First-principles data

crystal; space group; method; result
Ga2AlB2Sb5; Cm; MACE-MPA-0 (machine-learned potential); "volume of the conventional unit cell 491.9 Å³; number of formula units Z 2"
ScHfSb; P4/nmm; DFT (r2SCAN); "volume of the conventional unit cell (Z = 2) 137.0 Å³; volume per atom 22.83 Å³"
Na2AgAuTe2; P-6m2; DFT (r2SCAN); "volume of the conventional unit cell 159.5 Å³; number of formula units Z 1"
KInTe2; I4/mcm; DFT (LDA); volume of the conventional unit cell (16 atoms) 502.2 Å³
TlLiIrCl6; P312; DFT-PBEsol; volume of the conventional unit cell (9 atoms) 217.7 Å³
NpCuPO; P4/nmm; DFT (r2SCAN); "volume of the conventional unit cell 118.7 Å³; number of atoms in the cell 8"
(SI2)(POI3); P1; r2SCAN+D4; "volume of the conventional unit cell 300.8 Å³; number of atoms in the cell 8; volume per atom 37.60 Å³"
TiSnS4; Imma; PET-OMAD-S (machine-learned potential); "volume of the conventional unit cell 505.3 Å³; number of atoms in the cell 24"
Co2AgAl; P-6m2; WC; "volume of the conventional unit cell 51.10 Å³; number of formula units Z 1"
Ni6Au2SnPb11; Pm; r2SCAN+rVV10; "volume of the conventional unit cell 438.3 Å³; number of atoms in the cell 20"
NiO (nickel oxide); R-3m; DFT-PBEsol; "volume of the conventional unit cell (hexagonal axes) 52.46 Å³; number of formula units Z 3"
Fe2Co; P-3m1; MEAM (force field); "volume of the conventional unit cell 34.71 Å³; number of formula units Z 1"
YCu2Er; Fm-3m; DFT-PBEsol; volume of the conventional unit cell (Z = 4) 317.8 Å³
HfAl3Si; P42/nmc; DFT (r2SCAN); "volume of the conventional unit cell 335.8 Å³; number of formula units Z 4"
NiCuSi; P63/mmc; DFT (r2SCAN); "volume of the conventional unit cell 67.14 Å³; number of atoms in the cell 6"
Sc3In2AlN6; Cm; DFT-PBEsol; volume of the conventional unit cell (Z = 2) 269.9 Å³
Mg6SiO8; Fm-3m; DFT (r2SCAN); volume of the conventional unit cell (Z = 4) 573.2 Å³
MoPd7; P-6m2; optB86b-vdW; "volume of the conventional unit cell 118.9 Å³; number of atoms in the cell 8"
ZrPdAg; I4mm; r2SCAN+SOC; "volume of the conventional unit cell 107.8 Å³; number of formula units Z 2; volume per atom 17.96 Å³"
BaSrHfZrO6; F-43m; MACE-MPA-0 (machine-learned potential); "volume of the conventional unit cell 592.7 Å³; number of atoms in the cell 40; volume per atom 14.82 Å³"
Fe4Co5Ni; P4/mmm; DFT (r2SCAN); volume of the conventional unit cell (Z = 1) 112.5 Å³
Y7Fe2Se2; Imm2; DFT (r2SCAN); volume of the conventional unit cell (22 atoms) 556.4 Å³
Al5NP2As2; R3m; PET-OMAD-S (machine-learned potential); "volume of the conventional unit cell (hexagonal axes) 576.5 Å³; number of atoms in the cell 30"
Sr2MgAlIn2; Cm; DFT (r2SCAN); "volume of the conventional unit cell 346.9 Å³; number of formula units Z 2"